Simulation summary

delafossite copper gallium oxide, P-on-Ga substitution (P_Ga), doped with 14.3% phosphorus | r2SCAN | median energy of the optical transitions: 5.381 eV
Ge6SiO8 (space group F-43m, cubic) | HSE06+BSE | median energy of the optical transitions: 6.222 eV
downeyite (selenium(IV) oxide), -3.6% strain applied along the [100] axis | rev-vdW-DF2 | median energy of the optical transitions: 6.201 eV | energy relative to the unstrained cell: 1.539 meV/atom | uniaxial stress, positive in tension: -0.739 GPa
potassium peroxide (space group Cmce, orthorhombic) | HSE06+BSE | median energy of the optical transitions: 8.211 eV
K2TaNbO6 (space group R3m), 2 + 2 superlattice | PBEsol | median energy of the optical transitions: 5.626 eV
AgGaSO (space group Pc, monoclinic), P1 site ordering, fraction of unlike pairs = 50% | HSE06 | median energy of the optical transitions: 7.294 eV
InBiSb2S3Te3 (space group Cm, monoclinic), Cm site ordering, fraction of unlike pairs = 67% | PBE0 | median energy of the optical transitions: 3.279 eV
B5H9 (space group I4mm) | rev-vdW-DF2 | median energy of the optical transitions: 9.373 eV